Within r2SCAN with independent particles and HSE06's gap, at long wavelengths, LiMg11HgAu5Al6O24 (space group P-1) is found to have a zero-frequency birefringence at the independent-particle level of 0.253 and a long-wavelength refractive index (IPA) of 2.22.
Within r2SCAN with independent particles and HSE06's gap, at long wavelengths, monoclinic Ba(N₃)₂ (space group P2₁/m, no. 11) is found to have a zero-frequency birefringence at the independent-particle level of 0.513 and a long-wavelength refractive index (IPA) of 1.85.
Within r2SCAN+rVV10 with independent particles and HSE06's gap, at long wavelengths, orthorhombic Cd₉Ga₄Te₁₁ (space group Pmm2, no. 25) is found to have a zero-frequency birefringence at the independent-particle level of 0.170 and a long-wavelength refractive index (IPA) of 2.99.
monoclinic InGa₂Sb₃ (space group Cc, no. 9) was studied in r2SCAN with independent particles and HSE06's gap, at long wavelengths, where its zero-frequency birefringence at the independent-particle level equals 0.007 and its long-wavelength refractive index (IPA) equals 3.62.
Within r2SCAN+U with independent particles and r2SCAN+U's gap, at long wavelengths, monoclinic Ti₂O₃ (space group Cc, no. 9) is found to have a zero-frequency birefringence at the independent-particle level of 0.207 and a long-wavelength refractive index (IPA) of 2.65.
Within r2SCAN with independent particles and HSE06's gap, at long wavelengths, Hg2WO4 (space group Pc) is found to have a zero-frequency birefringence at the independent-particle level of 0.443 and a long-wavelength refractive index (IPA) of 2.36.